Calculated properties

Calculations on AlCl2F (space group Immm) with r2SCAN+rVV10 yield an enthalpy of formation of -2.5 eV atom⁻¹.

With r2SCAN, we obtain for Nb10Ta6Ti2LiC15S6 (space group P31m) an enthalpy of formation of -0.9 eV atom⁻¹.

With PET-OMATPES (a learned potential that was trained on r2SCAN), at its own relaxed structure and not DFT's, we obtain for monoclinic WO3 (space group P21/c) an enthalpy of formation of -2.2 eV atom⁻¹. In experiments on it, the formation enthalpy is -842.7 kJ/mol (monoclinic, 298 K).

With r2SCAN, we obtain for Li2Ru2BAs2 (space group I4/mmm) an enthalpy of formation of -0.4 eV atom⁻¹.

Calculations on In6NP3As2 (space group Cm) with PET-MAD-S 1.6 (machine-learned potential) yield an enthalpy of formation of -0.2 eV atom⁻¹.

Calculations on Zn3Sn3Se4Te2 (space group P3m1) with TM (remark: doubtful: it includes the strain energy of another functional's geometry) yield an enthalpy of formation of -0.3 eV atom⁻¹.

Calculations on BiAgCaBa (space group F-43m) with MACE-MPA-0 (machine-learned potential) yield an enthalpy of formation of -0.6 eV atom⁻¹.

With HSE06, we obtain for AuVHf2 (space group P4/mmm) (remark: doubtful: it includes the strain energy of another functional's geometry) an enthalpy of formation of -0.2 eV atom⁻¹.

With HSE06, we obtain for Au4TiMg (space group Cmmm) an enthalpy of formation of -0.5 eV atom⁻¹.

Calculations on Mn2Sc (space group Cmcm) with r2SCAN yield an enthalpy of formation of -0.1 eV atom⁻¹.

With r2SCAN+rVV10, we obtain for LiSiTe2 (space group P-1) an enthalpy of formation of -0.5 eV atom⁻¹.

With r2SCAN+rVV10, we obtain for Y8GeSb5 (space group I-4) an enthalpy of formation of -1.2 eV atom⁻¹.